[r2SCAN] Ba2La2O5 (P2_1/c, no. 14), (001) plane strained biaxially by -0.75% (remark: doubtful): mean electron effective mass = 1.80 m_e
[r2SCAN] Rb3NpGe2O8 (C2/m): mean electron effective mass = 18.00 m_e
[SCAN+rVV10] Cd2HgBeTe4 (Cm, no. 8): mean electron effective mass = 0.07 m_e
[rev-vdW-DF2] carbon diselenide (CSe2) (P4_2/mnm, no. 136), at a pressure of 3 GPa: mean electron effective mass = 0.58 m_e
[r²SCAN+U] Li2CoSi2O6 (Fdd2, no. 43): mean electron effective mass = 22.00 m_e
[r²SCAN+U] holmium orthocobaltite (HoCoO3) (Pnma, no. 62): mean electron effective mass = 1.40 m_e
[EV93] RbKTe (P4/nmm, no. 129): mean electron effective mass = 0.30 m_e
[r²SCAN+rVV10] Ba8Bi4OF2 (I4/mmm): mean electron effective mass = 0.60 m_e
[HISS] Pb5S2Se2Te (R3m, no. 160) (remark: doubtful): mean electron effective mass = 0.16 m_e
[r²SCAN+rVV10] SrHgBr4 (I41/a): mean electron effective mass = 0.37 m_e
[r²SCAN+rVV10] LaBiCl6 (C2/m): mean electron effective mass = 2.40 m_e
[PBEsol] BaMgSbH (P4/nmm, no. 129): mean electron effective mass = 0.43 m_e